Computed values

At the r2SCAN level, a (010) slab of orthorhombic AlNaTe$_2$ (I222, #23) shows a surface formation energy of 0.18 J m-2.
At the r2SCAN level, the (010) surface of wolframite-type MgWO4 (P2/c) shows a surface formation energy of 0.66 J m-2.
Measurements on CSi (hexagonal, P63mc) find a mean surface energy of 3 J/m². According to r2SCAN, a (11$\bar{2}$0) slab of trigonal CSi (P3m1, #156) (CSi termination above CSi) has a surface formation energy of 3.06 J m-2.
At the r2SCAN level, a (010) slab of triclinic Al$_{23}$S$_{24}$Te$_{12}$V (P1, #1) shows a surface formation energy of 0.51 J m-2.
At the r²SCAN+rVV10 level, a (001) slab of monoclinic Ba$_2$Se$_4$SnSr (P2/m, #10) (a half-occupied layer of BaSn termination above 2 Se) shows a surface formation energy of 0.58 J m-2.
According to RPBE, a (011) slab of monoclinic As$_3$Bi$_4$Se (Pm, #6) has a surface formation energy of 0.13 J m-2.
At the r2SCAN level, a (102) slab of tetragonal AgAlCd$_2$S$_4$ (I$\bar{4}$2m, #121) shows a surface formation energy of 0.53 J m-2.
At the PBEsol level, the (110) surface of NaAgC2 (P4/mmm) (15.8 Å film) shows a surface formation energy of 0.18 J m-2.
According to PET-OMat-S (machine-learned potential), a (100) slab of tetragonal CaPZr (P4/nmm, #129) (film thickness 10.2 Å) has a surface formation energy of 1.03 J m-2.
At the r2SCAN level, a (0001) slab of hexagonal B$_2$Ba$_3$O$_{12}$Ti$_3$ (P$\bar{6}$2m, #189) shows a surface formation energy of 0.75 J m-2.
At the r2SCAN level, a (100) slab of triclinic In$_7$O$_{24}$PbY$_8$ (P$\bar{1}$, #2) shows a surface formation energy of 1.26 J m-2.
According to r²SCAN+rVV10, a (40$\bar{1}$) slab of monoclinic NbS$_2$ (C2/m, #12) has a surface formation energy of 0.33 J m-2.
At the r2SCAN level, a (100) slab of tetragonal Cd$_2$Hg (I4/mmm, #139) shows a surface formation energy of 0.48 J m-2.
At the r2SCAN level, a (102) slab of tetragonal Be$_2$CuGaS$_4$ (I$\bar{4}$2m, #121) shows a surface formation energy of 0.62 J m-2.
According to r2SCAN, the (0001) surface of Ca10V6O25 (P-6) has a surface formation energy of 0.75 J m-2.
At the SevenNet-0 (machine-learned potential) level, the (100) surface of Pt8Sb (I4/mmm) (8.4 Å film) shows a surface formation energy of 1.34 J m-2.
According to r2SCAN, the (110) surface of stannite CuZn2InS4 (I-42m) has a surface formation energy of 0.54 J m-2.
According to r²SCAN+U, a (100) slab of monoclinic CO$_5$Ti$_4$ (C2/m, #12) (TiO$_2$ termination above Ti$_2$CO) has a surface formation energy of 0.82 J m-2.
At the r2SCAN level, the (310) surface of KMgH3 (Pm-3m) shows a surface formation energy of 0.58 J m-2.
According to r2SCAN, the (111) surface of Hf3TiV8 (Cm) has a surface formation energy of 2.19 J m-2.
According to r2SCAN, a (110) slab of tetragonal Pd$_8$Pu (I4/mmm, #139) has a surface formation energy of 1.56 J m-2.
According to PBEsol, the (100) surface of Mg4RhCu (I422) (12.6 Å film) has a surface formation energy of 1.38 J m-2.
According to MACE-MPA-0 (machine-learned potential), a (110) slab of monoclinic Mg$_8$NiPt$_2$ (C2/m, #12) (film thickness 8.5 Å) has a surface formation energy of 0.89 J m-2.
At the r2SCAN level, a (001) slab of monoclinic AuO$_4$P (C2/c, #15) (a half-occupied layer of Au termination above O) shows a surface formation energy of 1.12 J m-2.